Calculated properties

Formula, Space group, System, Method, Remark, Result
Sc2O2(SeO3), P21/c, at 300 K, r2SCAN meta-GGA, -, cubic forces at classical thermal displacements percent of harmonic 16; four phonon percent of heat carrying phonons scattering 16; tunnelling percent of conductivity 14
Y₄FeGa₆Ge₆, "Im3̄m, No. 229", -, r2SCAN meta-GGA, -, states at the Fermi level 0.31 per eV per atom
CoV₂F₉, "C2, No. 5", -, r²SCAN+U, has imaginary modes; without LO-TO splitting, top optical phonon 706 cm-1
Sc2PdSi3, P6/mmm, -, r2SCAN meta-GGA, -, field gradient Vzz (Pd) 3.83 ×10²¹ V/m²; field gradient's asymmetry (Pd) 0.00; quadrupole coupling size (Pd) 61.1 MHz; highest NQR line (Pd) 18.3 MHz; field gradient Vzz (Si) -1.62 ×10²¹ V/m²; field gradient's asymmetry (Si) 0.06